Computed values

Within HSE06, a F substitutional on O (F_O) in γ-Ca2SiO4 (Wyckoff site 4c, atomic coordinates 0.04, 0.25, 0.7) is found to have an ε(+1/-1) − Ev of 4.52 eV and an Ec − ε(+1/-1) of 1.43 eV.

Within r²SCAN, ZnSnSbP (Cc) is found to have a cell volume per atom of 26.7 A^3/atom.

Sc12Ir3Br16 (P-1) was studied in r2SCAN+rVV10, where its number of electrons in occupied 3d states per Sc atom equals 1.8, its occupied Sc 3d band center relative to the Fermi level equals -2.75 eV, its number of electrons in occupied 5d states per Ir atom equals 7.9, its occupied Ir 5d band center relative to the Fermi level equals -3.02 eV, its number of electrons in occupied 4p states per Br atom equals 5.4 and its occupied Br 4p band center relative to the Fermi level equals -4.54 eV.

Within MACE-MPA-0 (machine-learned potential), La3P2Se (Immm) is found to have a softest optical mode frequency at q = 0 (negative if unstable) of 84.60 cm-1.

RaSn2O2(OH)2 (P21/m) was studied in r2SCAN+rVV10 shifted to the HSE06 gap, where its refractive index n (λ → ∞) equals 2.06, its high-frequency dielectric constant equals 4.26, its optical constant n at 589 nm equals 2.18, its static electronic birefringence equals 0.165, its double refraction for 589 nm light equals 0.257 and its Vd equals 11.

Within r²SCAN, zircon-type YVO4 is found to have a lattice parameter a of 7.131 Å, a cell parameter along the c axis of 6.296 Å, a calculated density of 4.229 g/cm3, a nearest-neighbor distance averaged over all atoms of 1.810 Å, a shortest V–neighbor distance in the first coordination shell of 1.711 Å and a longest V bond length in the first coordination shell of 1.711 Å. Experimentally, it has a = 7.105, c = 6.29 Å (wakefieldite) and a density of 4.22 g/cm³ (298 K).

hexagonal close-packed Al was studied in r²SCAN, where its density of states within about 0.2 eV of the Fermi energy equals 0.393 states/eV per atom, its mean Fermi velocity ⟨vF⟩ equals 15.12 10⁵ m/s, its G_Hill equals 30.14 GPa, its VRH-averaged elastic modulus E equals 81.28 GPa, its stiffness matrix element C11 equals 143.1 GPa and its stiffness matrix element C12 equals 67.62 GPa. As measured, Al (Fm-3m) has a shear modulus of 25 GPa (approximate) and a Young's modulus of 71 GPa (in tension).

Within PBEsol, ordered Mg0.6Zn0.4S (R-3m) is found to have a softest optical mode frequency at q = 0 (negative if unstable) of 67.74 cm-1.